{"formula": "P4Te3S3", "sg": "Cm, #8", "xc": "rev-vdW-DF2", "avg. 1NN shell distance (P site) [Å]": 2.568}